{"formula": "AgGaGe2Se6", "sg": "Cc, #9", "xc": "r2SCAN+rVV10", "hole mass (at 18° from a) [m_e]": 4.3, "hole mass (along b) [m_e]": 6.0, "hole mass (at 18° from the normal to the ab plane) [m_e]": 6.3}